First-principles data

- rhombohedral Ru6 Th1 Y2 [R-3m]: r²SCAN E_form -0.30 eV/atom
- tetragonal O5 Pd1 Sr1 Y2 [P4/mbm]: r²SCAN Y 4d orbital occupancy per atom 1.2, centre of gravity of the occupied Y 4d states with respect to the top of the valence band -3.21 eV, Pd 4d orbital occupancy per atom 8.5, centre of gravity of the occupied Pd 4d states with respect to the top of the valence band -2.55 eV, O 2p orbital occupancy per atom 5.0, centre of gravity of the occupied O 2p states with respect to the top of the valence band -2.78 eV
- Ga in place of Si at the interface of Pt2Si(001) on Si(001), 1.69×10¹⁴ per cm²: HSE (remark: another sort of site lies lower; the contact is strongly strained; an idealized interface; the same calculation in r2SCAN failed its lab check) interfacial segregation energy (Si bulk reference) -0.94 eV, segregation energy from bulk Pt2Si -0.60 eV, partition energy in Pt2Si relative to Si -0.33 eV
- rhombohedral Mg1 S2 Zn1 [R3m], free carriers (electrons): HSE06 + SOC Seebeck coefficient at 300 K and a carrier concentration of 1e+18 cm⁻³ -303 μV/K, Seebeck coefficient at 300 K and a carrier concentration of 1e+19 cm⁻³ -128 μV/K, Seebeck coefficient at 300 K and a carrier concentration of 1e+20 cm⁻³ -34 μV/K
- W2N3 [Cm]: r²SCAN mass density 12.52 g/cm3, ΔE vs. competing phases -112 meV/atom, cohesive energy 6.62 eV/atom, total DOS at the Fermi energy 0.02 per eV per atom
- orthorhombic Ag4 Pd3 [Immm]: r²SCAN distance between the nearest palladium and silver atoms 2.83 Å
- monoclinic Mn2 Se4 Ti1 [Cm]: r²SCAN ⟨ωph⟩ 143 cm^-1, θD (from mean phonon frequency) 274 K, largest frequency gap in the phonon band structure 9 cm^-1, energy of zero-point lattice vibrations 26.6 meV/atom, heat capacity per unit mass at constant volume and 298 K 0.353 J g⁻¹ K⁻¹
- tetragonal As1 Pt5 Sc1 [P4/mmm], on the lattice of YPt5As: r²SCAN bulk modulus K 159 GPa
- rhombohedral Ba3 Ce1 Mn1 S6 [R-3c]: r2SCAN+rVV10 fully spin-polarised energy range at the top of the valence band 1.17 eV, E_CBM(opposite spin) − E_CBM 0.23 eV
- monoclinic Se4 Te1 Tl2 [C2/m]: HSE calculated band-gap energy 0.80 eV
- Y2Ir3Ge [P63/mmc]: r²SCAN interband imaginary permittivity ε″ at 3 eV 17, interband imaginary permittivity ε″ at 5 eV 8.4
- hexagonal In1 Sn1 Sr1 [P-6m2]: r²SCAN In 5s orbital occupancy per atom 1.2, centroid of the occupied In 5s PDOS (EF = 0) -6.51 eV, In 5p orbital occupancy per atom 2.5, centroid of the occupied In 5p PDOS (EF = 0) -2.90 eV, Sn 5s orbital occupancy per atom 1.3, centroid of the occupied Sn 5s PDOS (EF = 0) -8.05 eV
- tetragonal Cr2 Pd9 Sn1 [P4/mmm], Sn-119 Moessbauer spectrometry: r²SCAN δIS (Sn, rel. to CaSnO3 or SnO2) 1.64 mm/s, ΔEQ(Sn) 0.06 mm/s, principal component of the electric field gradient at the tin site -0.77 ×10²¹ V/m², ηQ(Sn) 0.00
- CeAsO3 [P21/c]: r2SCAN+U saturation magnetisation μ_0M_s 0.16 T
- trigonal Cu2 Sc1 Se3 Te1 Y1 [P3m1]: HSE calculated band-gap energy 1.32 eV
- fluorite-type PtSn2 [Fm-3m]: PET-OMAD-S (machine-learned potential) E_form -0.48 eV/atom
- tetragonal Ag4 In1 Zn1 [P4/mmm]: r²SCAN unscreened Drude plasma energy 8.65 eV, smallest principal value of unscreened ħω_p 8.32 eV, plasmonic quality factor −ε1/ε2 at 633 nm 1.6, solar absorptance of an opaque sample 18 %, visible light transmittance of a 10 nm film 34 %, width of the hyperbolic region 0.00 eV
- tetragonal F6 K1 Nb1 [P42/mcm], holes in the valence band: r2SCAN + SOC (remark: The holes are so heavy that they may hop rather than move in bands, which the calculation assumes) Seebeck coefficient at 900 K and a carrier concentration of 1e+18 cm⁻³ 933 μV/K, Seebeck coefficient at 900 K and a carrier concentration of 1e+19 cm⁻³ 735 μV/K, Seebeck coefficient at 900 K and a carrier concentration of 1e+20 cm⁻³ 536 μV/K, Seebeck coefficient at 900 K and a carrier concentration of 1e+21 cm⁻³ 340 μV/K
- AlB2-type TaB2 [P6/mmm], +2.4% biaxial strain in the (10-10) plane: PET-MAD-S 1.6 (machine-learned potential) E_strain 16.65 meV/atom, average of the two in-plane principal stresses (tension taken as positive) 11.89 GPa
- Na3Li3CdI8 [R-3m]: r2SCAN+rVV10 mean atoms-in-molecules (AIM) charge on Na 0.86 e, mean atoms-in-molecules (AIM) charge on Li 0.91 e, mean atoms-in-molecules (AIM) charge on Cd 0.91 e, mean atoms-in-molecules (AIM) charge on I -0.78 e
- orthorhombic Ba1 Ca1 Cd1 Sb2 [Cmc21]: r2SCAN+rVV10 and r2SCAN maximum e33 over all directions 0.38 C/m2, effective d33 along the optimum direction 8.0 pC/N, largest piezoelectric shear constant d 16.1 pC/N, magnitude of dh 0.2 pC/N, maximum g33 over all directions 46.9 mV m/N, maximum k_t² 1.4 %
- tetragonal Ir3 Rh1(112) surface [I4/mmm], outermost layer Ir3 Rh1, subsurface Ir3 Rh1: r²SCAN mean in-plane tensile surface stress 4.3 N/m
- cubic Ag1 Ti3 [Pm-3m]: r2SCAN+rVV10 maximum local magnetic moment 0.90 μ_B, saturation magnetisation μ_0M_s 0.57 T, modulus of the electron spin polarization P(EF) 59 %, energy of the lowest non-ferromagnetic order relative to the ferromagnetic state 7.6 meV per magnetic atom
- orthorhombic Al1 In1 N2 [Pmc21], nitrogen self-interstitial (N_i), in equilibrium with the phases into which the crystal would decompose: r2SCAN with HSE06 band edges (remark: further charges may be stable) defect formation enthalpy with the Fermi energy at midgap 2.96 eV
- Cs2Bi2V2WO12 [C2/c]: r²SCAN shear elastic modulus 17 GPa, Young's modulus 45 GPa
- P-6m2 NbN(10-10) on Pnnm FeSe2(101): r2SCAN+rVV10 (remark: this method failed a lab check: work of separation) ideal work of separation 0.586 J/m2
- tetragonal Cd3 Hg1 Te4 [I-42m], neutral cadmium monovacancy (V_Cd), Cd-rich: r2SCAN+rVV10 ΔEf 2.42 eV
- tetragonal Ba1 Ga2 Pd2 [I4/mmm]: r²SCAN mean atoms-in-molecules (AIM) charge on Ba 1.29 e, mean atoms-in-molecules (AIM) charge on Pd -0.72 e, mean atoms-in-molecules (AIM) charge on Ga 0.07 e
- Sr2EuRuO6 [P21/c]: r²SCAN maximum spin moment within an atomic sphere 5.91 μ_B, mean spin splitting ⟨ΔEs⟩ of the filled bands (topmost 1 eV) 0.014 eV, average spin splitting in the lowest 1 eV of unoccupied states 0.007 eV, E(best non-AM order) − E(best AM order) 3.0 meV per magnetic atom
- AgBi5Te2 [P-3m1], (0001) surface: r2SCAN+rVV10 surface energy γ 0.22 J/m2
- cubic As1 Cu3 F12 [Im-3m]: r²SCAN E_form -1.90 eV/atom
- MoO2(100) [P42/mnm]/RuAl2(101) [Fddd]: r2SCAN+rVV10 with HSE06 band edges (remark: this method failed a lab check: a barrier's change between two metals on one substrate) n-type Schottky barrier 0.73 eV, p-type Schottky barrier -0.14 eV